| crystal | space group | system | theory | remark | result |
|---|---|---|---|---|---|
| ScNiIr₂ | P4/mmm, No. 123 | - | r2SCAN | - | shear modulus μ 113 GPa; modulus of elasticity 291 GPa; lateral contraction ratio ν 0.29; mass density 14.3 g cm⁻³; hydrostatic bulk modulus 228 GPa; universal anisotropy index (5G_V/GR + KV/KR − 6) 0.61 |
| Au₃Ni₄In₂ | C2/m, No. 12 | (001) plane strained biaxially by +2% | r2SCAN | - | first-shell In bond distance (max.) 2.913 Å; strain along the (001) plane normal -2.024 % |
| RbK₃U₂Te₆ | C2/m, No. 12 | - | r2SCAN+rVV10 | - | enthalpy of formation -1.23 eV per atom |
| Mg₂ScSn₃ | - | (100) slab, t_film ≈ 9 Å, surface ∥ parent {110}_tet, Zn replacing the outermost Mg | r2SCAN | - | DOS near EF (about ±0.2 eV) 0.529 states/eV per atom |
| AgAu₄Sn | C2/m, No. 12 | - | r2SCAN | - | C11 144 GPa; C12 117 GPa; C13 106 GPa; C22 133 GPa; C23 112 GPa; C33 112 GPa |
| HfMnP | Pnma, No. 62 | - | revTPSS | - | enthalpy of formation -1.11 eV per atom |
| Na4Fe2O5 | P21/c | - | r2SCAN+U | - | ΔE to next VB (same spin) 0.00 eV |
| Ti₂Mn | I4/mmm, No. 139 | - | r2SCAN | - | titanium 3d occupation number per atom 2.9; normalized first moment of the occupied Ti 3d projected density of states about EF -1.60 eV; manganese 3d occupation number per atom 6.0; normalized first moment of the occupied Mn 3d projected density of states about EF -1.49 eV |
| potassium nitrite | Cm, No. 8 | - | DD-PBE0 | - | theoretical direct band gap 7.900 eV |
| BaCdIn₃ | I-4m2, No. 119 | +1% uniaxial strain parallel to [100] | PBEsol | without LO-TO splitting | highest-frequency Γ mode without LO–TO splitting 161 cm⁻¹ |
| amorphous Ge₂₅As₇Te₆₈ | - | - | r2SCAN+rVV10 | a learned potential made the glass | ρ 5.346 g cm⁻³; modulus of elasticity 19.724 GPa; CN_avg 2.630; bond length (mean) 2.666 Å; energy of formation ΔEf 0.071 eV per atom |
| K₂AgPbF₈ | P-1, No. 2 | - | r2SCAN | - | E_above_hull 49 meV/atom; atomization energy per atom 3.45 eV per atom; mass density 4.27 g cm⁻³; heat of formation with spin-orbit effects included -2.225 eV per atom |
| La₂Ti₃O₉ | P2₁, No. 4 | - | r2SCAN | - | electron effective mass me* along the b direction 0.85 m₀ |
| SrAgAsO4 | Cmcm | - | TPSS | - | theoretical band gap 1.55 eV |
| B1 potassium fluoride | - | hole-type charge carriers | r2SCAN+SOC | The holes are so heavy that they may hop rather than move in bands, which the calculation assumes | maximum PF/τ at 300 K 41 ×10¹⁰ W/(m K² s); maximum PF/τ at 600 K 50 ×10¹⁰ W/(m K² s); maximum PF/τ at 900 K 46 ×10¹⁰ W/(m K² s) |
| NiPdO3 | R-3 | at 600 K | r2SCAN+U | - | cubic-to-harmonic force ratio in percent at classical thermal displacements 18; four-phonon percentage of the total scattering rate of heat-carrying phonons 7; tunnelling contribution as a percentage of thermal conductivity 3 |